Within HSE06, a (100)-oriented As₂CdGeK surface in No. 2 (K-terminated, with K and 2 As beneath, from the bulk band edges) is found to have a valence band maximum below the vacuum level of 2.91 eV.
Within HSE06, CuTa in No. 62 (remark: doubtful: it includes the strain energy of another functional's geometry) is found to have a ΔEf of 0.24 eV atom⁻¹.
Au₅PdSc₆ in No. 65 was studied in r²SCAN, where its absorptive part of the interband relative permittivity at 0.5 eV equals 67, its absorptive part of the interband relative permittivity at 0.75 eV equals 25, its absorptive part of the interband relative permittivity at 1 eV equals 11, its absorptive part of the interband relative permittivity at 1.25 eV equals 5.9, its absorptive part of the interband relative permittivity at 1.5 eV equals 5.6 and its absorptive part of the interband relative permittivity at 2 eV equals 4.8.
Cs2Hf4Ta2N9 in C2/m was studied in r²SCAN+rVV10, where its ΔEf equals -1.50 eV atom⁻¹.
Sr3PdGa3 in C2/m was studied in r²SCAN, where its closest Pd–Ga contact distance equals 2.57 Å, its shortest Ga–Ga distance equals 2.64 Å and its closest Sr–Ga contact distance equals 3.25 Å.
Cu₂IrNa₃O₆ in No. 12 was studied in r²SCAN, where its hull distance equals 33 meV/atom, its cohesive energy (E_coh) equals 4.13 eV atom⁻¹, its ρ_calc equals 6.40 g/cm^3, its formation energy per atom including spin-orbit coupling equals -1.207 eV atom⁻¹ and its SOC-corrected cohesive energy equals 4.08 eV atom⁻¹.
terbium disulfide (TbS₂) in No. 14 was studied in r²SCAN, where its shear modulus G equals 48.9 GPa, its Young's modulus E equals 124 GPa, its Poisson's ratio (μ) equals 0.26, its ρ_calc equals 6.08 g/cm^3, its bulk modulus B equals 86.6 GPa and its universal anisotropic index equals 0.25.
Within r²SCAN, C₂SnTi₄ in No. 166 is found to have a ρ_calc of 5.56 g/cm^3.
Within r²SCAN+rVV10, Nb2Sn3SSe9 in P3m1 is found to have a mean density of states in a window of roughly ±0.4 eV centred on EF of 0.281 states/eV per atom.
Within r²SCAN+rVV10, Tl2PbThSe4 in P2/m is found to have a number of electrons in occupied 6s states per Tl atom of 1.9, a mean energy of the filled thallium 6s states measured from the valence band edge of -4.75 eV, a number of electrons in occupied 6p states per Tl atom of 0.9, a number of electrons in occupied 6s states per Pb atom of 1.9, a mean energy of the filled lead 6s states measured from the valence band edge of -7.19 eV and a number of electrons in occupied 6p states per Pb atom of 1.6.
Within r²SCAN, TlV5Se8 in Cm is found to have a shear modulus G of 31 GPa and a Young's modulus E of 80 GPa.
Within r²SCAN, FePt₃Zn₂ in No. 123 (remark: elastically unstable) is found to have an elastic stiffness constant C11 of 185 GPa, an elastic stiffness constant C12 of 239 GPa, an elastic stiffness constant C13 of 157 GPa, an elastic stiffness constant C33 of 324 GPa, an elastic stiffness constant C44 of 82.5 GPa and an elastic stiffness constant C66 of 106 GPa.
BeTe in F-43m was studied in r²SCANh (remark: of the electrons alone, at long wavelengths), where its refractive index (RI) equals 2.58 and its optical anisotropy Δn equals 0.000. As measured, BeTe (F-43m) has a refractive index of 2.65 (at 589 nm).
Within r²SCAN, Ti3Nb2Mn6Al in P-3m1 is found to have a ρ_calc of 6.45 g/cm^3, a cohesive energy (E_coh) of 4.29 eV atom⁻¹ and a DOS at the Fermi level of 0.56 per eV per atom.
Within r²SCAN+U, BaLa2Cr2O7 in I4/mmm is found to have a band-gap shift per unit pressure of -28.3 meV/GPa, a calculated V(dE_g/dV) of 4.68 eV, a calculated volume deformation potential of the minimum direct band gap of 4.58 eV, a slope of ln(magnetic moment) vs. ln(volume) of 0.26 and a bulk modulus B of 165 GPa.
scandium oxyiodide (ScOI) in No. 12 (evaluated at temperature T = 600 K) was studied in r²SCAN+rVV10, where its phonon thermal conductivity equals 2.0 W/m·K, its isotopically pure lattice thermal conductivity equals 2.0 W/m·K, its lattice thermal conductivity including grain-boundary scattering (100 nm grains) equals 1.8 W/m·K, its phonon thermal diffusivity Dph equals 1.1 mm²/s, its volumetric heat capacity at constant volume equals 1.77 MJ/(m³ K) and its heat-capacity-weighted anharmonic linewidth-to-frequency ratio in percent equals 4.3.